compound & space group & experiment & functional & ΔEf [eV/atom] \\
\hline
VCl₃ (vanadium trichloride) & R3̄ & formation enthalpy = -580.7 kJ/mol (298 K) & r2SCAN+U+rVV10 & -1.50 \\